Simulation summary

Crystal  Symmetry  Method  Energy above hull (E_hull) [meV per atom]  Cohesive energy per atom [eV atom⁻¹]  Density of states at the Fermi level [per eV per atom]  Bare linear specific-heat coefficient γb [mJ/(mol K²)]  Density [g/cm3]
Fe3NiP4  Pm  DFT-r2SCAN  32  4.45  0.26  4.96  6.29